Calculated properties

- CuSbAsTe in #166: r²SCAN+rVV10 states at the Fermi level 0.36 per eV per atom